Calculations on C1 Ti2 Zr1 in Cmmm with SevenNet-l3i5 (machine-learned potential) yield a unit cell volume of 127.2 Å³, a number of formula units Z of 2 and a volume per atom of 15.90 Å³.
Calculations on Ge1 Mn1 Ti1 in P-62m with r²SCAN yield a unit cell volume of 137.3 Å³ and a number of formula units Z of 3.
Calculations on Cd1 Te1 in P6422 with GGA-PBEsol (remark: doubtful) yield a unit cell volume of 182.2 Å³ and a number of formula units Z of 3.
With LAK, we obtain for pyrochlore La2Hf2O7 a unit cell volume of 1280 Å³ and a number of atoms in the cell of 88.
With r²SCAN, we obtain for Ba2 Ga1 O6 Ta1 in Fm-3m a unit cell volume (Z = 4) of 525.7 Å³.
With HSE06+D3, we obtain for I2 Se1 Sr2 in C2/m a unit cell volume (10 atoms) of 395.1 Å³.
Calculations on B4 Fe10 Ga1 Ge1 in I422 with MACE-MPA-0 (machine-learned potential) yield a unit cell volume of 323.3 Å³ and a number of formula units Z of 2.
With r²SCAN, we obtain for K2Mn3AlGe4 in P4/nmm a unit cell volume of 421.0 Å³ and a number of atoms in the cell of 20.
With r²SCAN, we obtain for Hf1 Pb1 Se6 Sr2 in P4mm a unit cell volume (10 atoms) of 308.4 Å³.
Calculations on Ga1 Y4 Zn3 in R-3m with GGA-PBEsol yield a unit cell volume (hexagonal axes) of 524.6 Å³, a number of atoms in the cell of 24 and a volume per atom of 21.86 Å³.
With r²SCAN, we obtain for Bi2RhS4 in C2/m a unit cell volume (Z = 4) of 632.2 Å³ and a volume per atom of 22.58 Å³.
With GGA-PBEsol, we obtain for NbSiC2 in P63mc a unit cell volume (8 atoms) of 97.41 Å³ and a volume per atom of 12.18 Å³.
With r²SCAN, we obtain for K2CuNbSe4 in Fddd a unit cell volume of 1888 Å³ and a number of formula units Z of 8.
With PET-OMat-S (machine-learned potential), we obtain for C1 N1 Nb1 Ti1 in R3m a unit cell volume (hexagonal axes) of 127.3 Å³, a number of formula units Z of 3 and a volume per atom of 10.61 Å³.
Calculations on Ag5 Au3 in Amm2 with r²SCAN yield a unit cell volume of 278.2 Å³ and a number of formula units Z of 2.
Calculations on Ag1 Br2 Cu1 in P-42m with r2SCAN+rVV10 yield a unit cell volume (Z = 2) of 190.0 Å³ and a volume per atom of 23.75 Å³.